DFT results

r²SCAN predicts that InZr3 (space group #194) has a cell volume V (Z = 2) of 179.8 Å³.

GGA-PBEsol gives NaLiSn2Br6 (space group R3) a cell volume V (hexagonal axes) of 909.3 Å³, a number of formula units Z of 3 and a volume per atom of 30.31 Å³.

GGA-PBEsol predicts that AlInY4Zn2 (space group #166) has a cell volume V (hexagonal axes) of 554.5 Å³ and a number of formula units Z of 3.

GGA-PBEsol gives GdSn2 (space group #63) a cell volume V of 307.4 Å³, a number of formula units Z of 4 and a volume per atom of 25.62 Å³.